DFT results

Task: estimate the r2SCAN+rVV10 result for Y6Au2TeSe3 (space group C2/m).
Answer: wavelength of the reflectance dip 400 nm and reflectivity at the dip wavelength 21 %

Task: estimate the DFT (r2SCAN) result for cubic NiMn2S4 (space group Fd-3m, No. 227).
Answer: wavelength of the reflectance dip 540 nm and reflectivity at the dip wavelength 30 %

Task: estimate the DFT (r2SCAN) result for tetragonal SrPd3P (space group P4/nmm, No. 129).
Answer: wavelength of the reflectance dip 410 nm and reflectivity at the dip wavelength 41 %